Computed values

C₁₄H₁₈I₂N₂ (space group #14) / r²SCAN+rVV10 / abs(C_Q) for I: 33.4 MHz / position of the highest-frequency peak in the iodine NQR spectrum: 9.45 MHz
Pd4Cu2Ag (space group R-3m) / r2SCAN / volume-normalized absorption cross section of a small nanosphere in water (400–700 nm): 19 μm²/μm³ / volume-normalized absorption cross section of a small nanosphere in water (700–1350 nm): 4.7 μm²/μm³
Mo₂RhNi (space group #47) / LDA / DOS within ~0.2 eV of E_F: 0.797 states/eV per atom / mean carrier speed at the Fermi energy: 3.519 10⁵ m/s
BaB₂Br₈ (space group #15) / r²SCAN+rVV10 / energy above the ground-state hull: 36 meV per atom / cohesive energy: 3.49 eV per atom / crystal density: 3.98 g/cm3
Y₈Sn₃GeTe₄ (space group #166) / r²SCAN+rVV10 / electronic density of states at the Fermi level N(E_F): 0.14 per eV per atom
TiWNbC₃ (space group #156) / RPA@r²SCAN / ΔH_f: -0.51 eV per atom
Zr₁₀VBi₅ (space group #97) / r2SCAN / cell volume per atom: 23.0 Å³/atom
Ca₂BiNbO₆ (space group #36) / r2SCAN / ΔH_f: -2.71 eV per atom
PbTi₂O₅ (space group #59) / BEEF-vdW / harmonic mean of the directional hole effective masses: 1.843 m_e
W₂SeSTe₂ (space group #1) / PET-OMAD-S+D3(BJ) (machine-learned potential) / VRH shear modulus G: 40.27 GPa / Young's modulus E in the Hill approximation: 100.8 GPa / highest phonon frequency at q = 0 for the cell used in the calculation: 376.9 1/cm / enthalpy of mixing ΔH_mix from the Pm end members WSeTe and WSTe: 3.708 meV per atom / polycrystalline Poisson's ratio ν (Hill average): 0.252
YMgAlSe₄ (space group #74), vanadium-on-Mg substitution / r²SCAN+rVV10 with HSE06 band edges (remark: further charges may be stable) / no-phonon line energy for hole trapping by the defect in charge state 0: 0.80 eV / Franck–Condon shift for hole capture at charge 0: 0.31 eV / ⟨ħω⟩ (h⁺ capture, initial q = 0): 26 meV / S (Huang–Rhys, lower bound) for h⁺ capture at q = 0: 11.9 / classical hole capture barrier from the configuration coordinate diagram (initial charge 0): 0.20 eV / emission peak energy for radiative hole capture in charge state 0: 0.50 eV
Ce5B2N6 (space group C2/m) / r2SCAN / magnetisation μ_0M: 0.25 T / DOS spin polarization at E_F: 66 %